{"formula": "LuNiSi2", "sg": "Immm", "xc": "r²SCAN", "total spin moment per formula unit [μB]": 0.00}
{"formula": "L12 ZrAl3", "sg": "Pm-3m", "xc": "PBEsol", "total spin moment per formula unit [μB]": 0.00}
{"formula": "dibismuth tritelluride", "sg": "R-3m", "xc": "HSE06+D3", "total spin moment per formula unit [μB]": 0.00}
{"formula": "CoAu2AgIn", "sg": "P3m1", "xc": "r²SCAN+rVV10", "remark": "another spin order may be lower", "total spin moment per formula unit [μB]": 1.95}
{"formula": "Ti4CoCu", "sg": "P4/mmm", "xc": "r²SCAN", "total spin moment per formula unit [μB]": 0.64}
{"formula": "MnOsSn", "sg": "P6_3/mmc", "xc": "r²SCAN", "remark": "another spin order may be lower", "total spin moment per formula unit [μB]": 3.66}
{"formula": "Ta2Ti2MoP5", "sg": "P-6m2", "xc": "PBEsol", "remark": "another spin order may be lower", "total spin moment per formula unit [μB]": 0.74}
{"formula": "beta-dimolybdenum nitride", "xc": "BEEF-vdW", "total spin moment per formula unit [μB]": 0.00}
{"formula": "YFeI", "sg": "C2/m", "xc": "r²SCAN+D3(BJ)", "remark": "another spin order may be lower", "total spin moment per formula unit [μB]": 1.15}
{"formula": "C11H8N3NiS4", "sg": "P-1", "xc": "r²SCAN+rVV10", "total spin moment per formula unit [μB]": 1.00}
{"formula": "BaAg4Ga2", "sg": "Cmmm", "xc": "r²SCAN", "total spin moment per formula unit [μB]": 0.00}
{"formula": "Nb3W", "sg": "Pmma", "xc": "r²SCAN", "total spin moment per formula unit [μB]": 0.00}
{"formula": "CoS2O6F2", "sg": "P-3", "xc": "SOGGA", "total spin moment per formula unit [μB]": 3.00}
{"formula": "Na2YRu4P4", "sg": "I4/mmm", "xc": "r²SCAN", "total spin moment per formula unit [μB]": 0.00}
{"formula": "RhIr2Sn3", "sg": "Pnma", "xc": "r²SCAN", "total spin moment per formula unit [μB]": 0.00}
{"formula": "CsThAu4", "sg": "P6/mmm", "xc": "r²SCAN", "total spin moment per formula unit [μB]": 0.00}
{"formula": "MgFe3O6", "sg": "R3", "xc": "r²SCAN", "total spin moment per formula unit [μB]": 4.0}
{"formula": "Re3S3I2Cl", "sg": "P-1", "xc": "PBE", "total spin moment per formula unit [μB]": 0.00}
{"formula": "Sc3ZrAl4", "sg": "Pmma", "xc": "r²SCAN", "total spin moment per formula unit [μB]": 0.00}
{"formula": "Na2MgNi3O8", "sg": "R-3m", "xc": "r²SCAN+U", "total spin moment per formula unit [μB]": 0.00}
{"formula": "U2AsN2", "sg": "P-3m1", "xc": "r²SCAN", "total spin moment per formula unit [μB]": 3.0}
{"formula": "Fe7Co2Be3", "sg": "Immm", "xc": "r²SCAN", "total spin moment per formula unit [μB]": 20.32}
{"formula": "NaLa2SbO6", "sg": "P2_1/c", "xc": "r²SCAN+U", "total spin moment per formula unit [μB]": 0.00}
{"formula": "V2OS3", "sg": "P2_1/m", "xc": "r²SCAN", "remark": "the magnetic order is undecided", "total spin moment per formula unit [μB]": 2.00}